First-principles data

CuRu5V3Ge (R-3m, No. 166) was studied in r2SCAN, harmonic, where its vibrational entropy at 298 K by r2SCAN equals 285 J/(mol K), its highest phonon at Γ without the LO shift by r2SCAN equals 287 cm⁻¹, its most imaginary phonon (negative, or 0 if there is none) by r2SCAN equals 0 cm⁻¹, its lowest optical phonon at Γ (negative if imaginary) by r2SCAN equals 58 cm⁻¹, its mean phonon frequency by r2SCAN equals 196 cm⁻¹ and its zero-point energy by r2SCAN equals 36.5 meV per atom.
Within harmonic phonons (r2SCAN, with PBEsol+U's Born charges), SnNiCu2O4 (P2/m, No. 10) is found to have a vibrational entropy at 298 K by r2SCAN of 176.8 J/(mol K), a harmonic heat capacity at 298 K by r2SCAN of 156.0 J/(mol K), a highest phonon at Γ without the LO shift by r2SCAN of 694 cm⁻¹, a most imaginary phonon (negative, or 0 if there is none) by r2SCAN of 0 cm⁻¹, a lowest optical phonon at Γ (negative if imaginary) by r2SCAN of 57 cm⁻¹ and a mean phonon frequency by r2SCAN of 332 cm⁻¹.
B-type Dy2Si2O7 was studied in r2SCAN, harmonic, where its vibrational entropy at 298 K by r2SCAN equals 194 J/(mol K), its highest phonon at Γ without the LO shift by r2SCAN equals 1043 cm⁻¹, its most imaginary phonon (negative, or 0 if there is none) by r2SCAN equals 0 cm⁻¹, its lowest optical phonon at Γ (negative if imaginary) by r2SCAN equals 42 cm⁻¹, its mean phonon frequency by r2SCAN equals 448 cm⁻¹ and its zero-point energy by r2SCAN equals 83.3 meV per atom.
Hf5YN6 (C2/m, No. 12) was studied in r2SCAN, harmonic, where its vibrational entropy at 298 K by r2SCAN equals 269 J/(mol K), its highest phonon at Γ without the LO shift by r2SCAN equals 546 cm⁻¹, its most imaginary phonon (negative, or 0 if there is none) by r2SCAN equals 0 cm⁻¹, its lowest optical phonon at Γ (negative if imaginary) by r2SCAN equals 99 cm⁻¹, its mean phonon frequency by r2SCAN equals 315 cm⁻¹ and its zero-point energy by r2SCAN equals 58.5 meV per atom.
GaCoZr (P-62m, No. 189) was studied in r2SCAN, harmonic, where its vibrational entropy at 298 K by r2SCAN equals 93.9 J/(mol K), its highest phonon at Γ without the LO shift by r2SCAN equals 240 cm⁻¹, its most imaginary phonon (negative, or 0 if there is none) by r2SCAN equals 0 cm⁻¹, its lowest optical phonon at Γ (negative if imaginary) by r2SCAN equals 115 cm⁻¹, its mean phonon frequency by r2SCAN equals 174 cm⁻¹ and its zero-point energy by r2SCAN equals 32.3 meV per atom.
Sc4LiGe4 (Pnma, No. 62) was studied in r2SCAN, harmonic, where its vibrational entropy at 298 K by r2SCAN equals 267.3 J/(mol K), its highest phonon at Γ without the LO shift by r2SCAN equals 432 cm⁻¹, its most imaginary phonon (negative, or 0 if there is none) by r2SCAN equals 0 cm⁻¹, its lowest optical phonon at Γ (negative if imaginary) by r2SCAN equals 74 cm⁻¹, its mean phonon frequency by r2SCAN equals 195 cm⁻¹ and its zero-point energy by r2SCAN equals 36.2 meV per atom.
Zn7Ni5Y (Imm2, No. 44) was studied in r2SCAN, harmonic, where its vibrational entropy at 298 K by r2SCAN equals 436 J/(mol K), its highest phonon at Γ without the LO shift by r2SCAN equals 303 cm⁻¹, its most imaginary phonon (negative, or 0 if there is none) by r2SCAN equals 0 cm⁻¹, its lowest optical phonon at Γ (negative if imaginary) by r2SCAN equals 79 cm⁻¹, its mean phonon frequency by r2SCAN equals 163 cm⁻¹ and its zero-point energy by r2SCAN equals 30.4 meV per atom.
eta-carbide-type Zn3Zr3O was studied in r2SCAN, harmonic, where its vibrational entropy at 298 K by r2SCAN equals 219.8 J/(mol K), its highest phonon at Γ without the LO shift by r2SCAN equals 445 cm⁻¹, its most imaginary phonon (negative, or 0 if there is none) by r2SCAN equals 0 cm⁻¹, its lowest optical phonon at Γ (negative if imaginary) by r2SCAN equals 70 cm⁻¹, its mean phonon frequency by r2SCAN equals 189 cm⁻¹ and its zero-point energy by r2SCAN equals 35.1 meV per atom.
Zr2Na5F13 (C2/m, No. 12) was studied in r2SCAN, harmonic, where its vibrational entropy at 298 K by r2SCAN equals 510 J/(mol K), its highest phonon at Γ without the LO shift by r2SCAN equals 575 cm⁻¹, its most imaginary phonon (negative, or 0 if there is none) by r2SCAN equals 0 cm⁻¹, its lowest optical phonon at Γ (negative if imaginary) by r2SCAN equals 49 cm⁻¹, its mean phonon frequency by r2SCAN equals 258 cm⁻¹ and its zero-point energy by r2SCAN equals 48.0 meV per atom.
Within r2SCAN, harmonic, AgNa6F12 (P-1, No. 2) is found to have a vibrational entropy at 298 K by r2SCAN of 545 J/(mol K), a most imaginary phonon (negative, or 0 if there is none) by r2SCAN of 0 cm⁻¹, a mean phonon frequency by r2SCAN of 221 cm⁻¹, a zero-point energy by r2SCAN of 41.2 meV per atom, a top of the phonon spectrum by r2SCAN of 613 cm⁻¹ and a ratio of the lowest phonon gap's upper edge to its lower (1 if there is no gap) by r2SCAN of 1.04.
GaInZn2O5 (P63/mmc, No. 194) was studied in r2SCAN, harmonic, where its vibrational entropy at 298 K by r2SCAN equals 180.0 J/(mol K), its highest phonon at Γ without the LO shift by r2SCAN equals 636 cm⁻¹, its most imaginary phonon (negative, or 0 if there is none) by r2SCAN equals 0 cm⁻¹, its lowest optical phonon at Γ (negative if imaginary) by r2SCAN equals 38 cm⁻¹, its mean phonon frequency by r2SCAN equals 339 cm⁻¹ and its zero-point energy by r2SCAN equals 63.1 meV per atom.
Within r2SCAN, harmonic, θ-TaN (P-6m2) is found to have a vibrational entropy at 298 K by r2SCAN of 34.2 J/(mol K), a highest phonon at Γ without the LO shift by r2SCAN of 548 cm⁻¹, a most imaginary phonon (negative, or 0 if there is none) by r2SCAN of 0 cm⁻¹, a lowest optical phonon at Γ (negative if imaginary) by r2SCAN of 530 cm⁻¹, a mean phonon frequency by r2SCAN of 382 cm⁻¹ and a zero-point energy by r2SCAN of 71.0 meV per atom. As measured, TaN (phase not stated) has a standard entropy of 42.7 J/(mol K) (298 K).
Within r2SCAN, harmonic, Ti2SrO5 (Cmcm, No. 63) is found to have a vibrational entropy at 298 K by r2SCAN of 157.6 J/(mol K), a highest phonon at Γ without the LO shift by r2SCAN of 728 cm⁻¹, a most imaginary phonon (negative, or 0 if there is none) by r2SCAN of 0 cm⁻¹, a lowest optical phonon at Γ (negative if imaginary) by r2SCAN of 78 cm⁻¹, a mean phonon frequency by r2SCAN of 353 cm⁻¹ and a zero-point energy by r2SCAN of 65.6 meV per atom.
NiRu3Al4 (Pmmm) was studied in r2SCAN, harmonic, where its vibrational entropy at 298 K by r2SCAN equals 192.0 J/(mol K), its highest phonon at Γ without the LO shift by r2SCAN equals 407 cm⁻¹, its most imaginary phonon (negative, or 0 if there is none) by r2SCAN equals 0 cm⁻¹, its lowest optical phonon at Γ (negative if imaginary) by r2SCAN equals 121 cm⁻¹, its mean phonon frequency by r2SCAN equals 247 cm⁻¹ and its zero-point energy by r2SCAN equals 46.0 meV per atom.
Within r2SCAN, harmonic, NiCu3 (Pm-3m) is found to have a vibrational entropy at 298 K by r2SCAN of 120.0 J/(mol K), a highest phonon at Γ without the LO shift by r2SCAN of 270 cm⁻¹, a most imaginary phonon (negative, or 0 if there is none) by r2SCAN of 0 cm⁻¹, a lowest optical phonon at Γ (negative if imaginary) by r2SCAN of 184 cm⁻¹, a mean phonon frequency by r2SCAN of 185 cm⁻¹ and a zero-point energy by r2SCAN of 34.3 meV per atom.
Within r2SCAN, harmonic, YAM (Al2Y4O9) is found to have a vibrational entropy at 298 K by r2SCAN of 279 J/(mol K), a highest phonon at Γ without the LO shift by r2SCAN of 901 cm⁻¹, a most imaginary phonon (negative, or 0 if there is none) by r2SCAN of 0 cm⁻¹, a lowest optical phonon at Γ (negative if imaginary) by r2SCAN of 75 cm⁻¹, a mean phonon frequency by r2SCAN of 378 cm⁻¹ and a zero-point energy by r2SCAN of 70.2 meV per atom.
Pt8Nd2Si (Amm2, No. 38) was studied in r2SCAN, harmonic, where its vibrational entropy at 298 K by r2SCAN equals 446 J/(mol K), its highest phonon at Γ without the LO shift by r2SCAN equals 470 cm⁻¹, its most imaginary phonon (negative, or 0 if there is none) by r2SCAN equals 0 cm⁻¹, its lowest optical phonon at Γ (negative if imaginary) by r2SCAN equals 36 cm⁻¹, its mean phonon frequency by r2SCAN equals 135 cm⁻¹ and its zero-point energy by r2SCAN equals 25.2 meV per atom.
Within r2SCAN, harmonic, Zn8Ni4Y (I4/mmm, No. 139) is found to have a vibrational entropy at 298 K by r2SCAN of 445 J/(mol K), a highest phonon at Γ without the LO shift by r2SCAN of 291 cm⁻¹, a most imaginary phonon (negative, or 0 if there is none) by r2SCAN of 0 cm⁻¹, a lowest optical phonon at Γ (negative if imaginary) by r2SCAN of 80 cm⁻¹, a mean phonon frequency by r2SCAN of 158 cm⁻¹ and a zero-point energy by r2SCAN of 29.4 meV per atom.
C14 Laves phase Au2K was studied in r2SCAN, harmonic, where its vibrational entropy at 298 K by r2SCAN equals 142.8 J/(mol K), its highest phonon at Γ without the LO shift by r2SCAN equals 158 cm⁻¹, its most imaginary phonon (negative, or 0 if there is none) by r2SCAN equals 0 cm⁻¹, its lowest optical phonon at Γ (negative if imaginary) by r2SCAN equals 33 cm⁻¹, its mean phonon frequency by r2SCAN equals 94 cm⁻¹ and its zero-point energy by r2SCAN equals 17.5 meV per atom.
Within r2SCAN, harmonic, Al2MgSiN4 (Pc, No. 7) is found to have a vibrational entropy at 298 K by r2SCAN of 81.6 J/(mol K), a highest phonon at Γ without the LO shift by r2SCAN of 853 cm⁻¹, a most imaginary phonon (negative, or 0 if there is none) by r2SCAN of 0 cm⁻¹, a lowest optical phonon at Γ (negative if imaginary) by r2SCAN of 225 cm⁻¹, a mean phonon frequency by r2SCAN of 531 cm⁻¹ and a zero-point energy by r2SCAN of 98.8 meV per atom.
Within r2SCAN, harmonic, Au5K (P6/mmm, No. 191) is found to have a vibrational entropy at 298 K by r2SCAN of 286.8 J/(mol K), a highest phonon at Γ without the LO shift by r2SCAN of 169 cm⁻¹, a most imaginary phonon (negative, or 0 if there is none) by r2SCAN of 0 cm⁻¹, a lowest optical phonon at Γ (negative if imaginary) by r2SCAN of 61 cm⁻¹, a mean phonon frequency by r2SCAN of 94 cm⁻¹ and a zero-point energy by r2SCAN of 17.4 meV per atom.
Within harmonic phonons (r2SCAN, with PBEsol+U's Born charges), VS (P63/mmc, No. 194) is found to have a vibrational entropy at 298 K by r2SCAN of 48.4 J/(mol K), a harmonic heat capacity at 298 K by r2SCAN of 44.2 J/(mol K), a most imaginary phonon (negative, or 0 if there is none) by r2SCAN of 0 cm⁻¹, a mean phonon frequency by r2SCAN of 243 cm⁻¹, a zero-point energy by r2SCAN of 45.2 meV per atom and a top of the phonon spectrum by r2SCAN of 372 cm⁻¹. Experimentally, VS (P63/mmc) has a standard entropy of 60.7 J/(mol K) (B8, 298 K).
Within r2SCAN, harmonic, Y5Ge2O12 (C2/m, No. 12) is found to have a vibrational entropy at 298 K by r2SCAN of 359 J/(mol K), a highest phonon at Γ without the LO shift by r2SCAN of 681 cm⁻¹, a most imaginary phonon (negative, or 0 if there is none) by r2SCAN of 0 cm⁻¹, a lowest optical phonon at Γ (negative if imaginary) by r2SCAN of 113 cm⁻¹, a mean phonon frequency by r2SCAN of 340 cm⁻¹ and a zero-point energy by r2SCAN of 63.3 meV per atom.
W2Ta3B12 (Immm, No. 71) was studied in r2SCAN, harmonic, where its vibrational entropy at 298 K by r2SCAN equals 236 J/(mol K), its highest phonon at Γ without the LO shift by r2SCAN equals 940 cm⁻¹, its most imaginary phonon (negative, or 0 if there is none) by r2SCAN equals 0 cm⁻¹, its lowest optical phonon at Γ (negative if imaginary) by r2SCAN equals 91 cm⁻¹, its mean phonon frequency by r2SCAN equals 502 cm⁻¹ and its zero-point energy by r2SCAN equals 93.4 meV per atom.